Computed values

Formula & Symmetry & Case & Functional & Remark & Result \\
\hline
Ti$_2$NiRuSb$_2$ & I$\bar{4}$2d, No. 122 & - & r²SCAN & - & C11 241 GPa; C12 102 GPa; C13 102 GPa; C33 239 GPa; C44 69.3 GPa; C66 68.3 GPa \\
LaCuSe$_2$ & P2$_1$/c, No. 14 & - & r²SCAN & - & mean Bader charge on lanthanum atoms 1.83 e; mean Bader charge on copper atoms 0.34 e; mean Bader charge on selenium atoms -1.08 e \\
IrZnIn & Pmmm, No. 47 & (111)-oriented surface & r²SCAN & - & vacuum work function 4.6 eV \\
SrMg$_4$O$_5$ & Immm, No. 71 & - & r²SCAN & - & average volume per atom 11 Å3/atom \\
B1 barium oxide & - & Ba$_{\mathrm{i}}$ diffusion, ion charge: 2, path: the easiest & r2SCAN on a learned potential's paths & - & diffusion barrier 0.19 eV \\
Cs$_3$IO$_5$ & Cmcm, No. 63 & free holes & HSE06 + spin-orbit coupling & The holes are so heavy that they may hop rather than move in bands, which the calculation assumes & thermopower at 900 K for a doping level of 1e+18 cm⁻³ 829 μV K⁻¹; thermopower at 900 K for a doping level of 1e+19 cm⁻³ 631 μV K⁻¹; thermopower at 900 K for a doping level of 1e+20 cm⁻³ 432 μV K⁻¹; thermopower at 900 K for a doping level of 1e+21 cm⁻³ 229 μV K⁻¹ \\
Sr$_3$CoN$_3$ & P6$_3$/m, No. 176 & - & r²SCAN & - & hull distance 0.0 meV per atom; energy of cohesion 4.20 eV atom⁻¹; mass density 4.56 g/cc \\
CsHgF$_4$ & C2/c, No. 15 & - & r²SCAN & - & hull distance 0.0 meV per atom; energy of cohesion 2.70 eV atom⁻¹; mass density 5.71 g/cc; formation energy E$_f$ calculated with spin–orbit coupling (SOC) -1.936 eV atom⁻¹ \\
w-aluminum nitride & - & Li incorporated on the Al sublattice paired with Ti incorporated on the Al sublattice & HSE & - & binding energy of the complex for E$_F$ at the VBM (positive if bound) -0.10 eV; binding energy of the complex for E$_F$ at midgap (positive if bound) 1.36 eV; binding energy of the complex for E$_F$ at the CBM (positive if bound) -0.31 eV; binding energy of the complex for neutral defects (positive if bound) 3.34 eV \\
SrF$_4$ & C2/m, No. 12 & free holes & r2SCAN + spin-orbit coupling & - & thermopower at 900 K for a doping level of 1e+18 cm⁻³ 891 μV K⁻¹; thermopower at 900 K for a doping level of 1e+19 cm⁻³ 693 μV K⁻¹; thermopower at 900 K for a doping level of 1e+20 cm⁻³ 494 μV K⁻¹; thermopower at 900 K for a doping level of 1e+21 cm⁻³ 296 μV K⁻¹ \\
K$_2$AlH$_5$ & P4/mmm, No. 123 & - & HSE & - & average volume per atom 16 Å3/atom \\
CaGa$_2$Al$_6$ & P4/mmm, No. 123 & - & r²SCAN & - & imaginary part of the interband dielectric function at 3 eV 18; imaginary part of the interband dielectric function at 5 eV 2.7 \\
stannite Cu$_2$HgSnSe$_4$ & - & - & r²SCAN & - & one-dimensional rms displacement of Cu atoms at 0 K 0.055 angstrom; one-dimensional rms displacement of Hg atoms at 0 K 0.045 angstrom; one-dimensional rms displacement of Sn atoms at 0 K 0.039 angstrom; one-dimensional rms displacement of Se atoms at 0 K 0.044 angstrom \\
Ni$_2$CrSe$_3$ & Pmmn, No. 59 & double counting: fixed, kelvin: 600 & PBEsol+DMFT at 600 K with a fixed double counting & - & DMFT magnetic-ion character of the band-edge states (lesser of the two edge values, 0 if there is no gap or a broad band defines it) 0.00 % \\
CaFeTeO$_6$ & P$\bar{3}$1c, No. 163 & - & r2SCAN+U & Force constants that were fitted to randomly displaced supercells do give a clearly imaginary mode, which these waves may have missed & specific heat at constant volume at 298 K 0.522 J/(g K) \\
LiNiCr$_4$S$_8$ & F$\bar{4}$3m, No. 216 & - & r²SCAN & - & bulk modulus 81 GPa \\